First-principles data

compound & space group & theory & result \\
\hline
trigonal IrBaSiO₆ & P312 & SevenNet-l3i5 (machine-learned potential) & volume 14.2 Å³ per atom \\
rhombohedral NiSnB₂O₆ & R3̄ & r²SCAN+U & ΔE_f -2.20 eV atom⁻¹ \\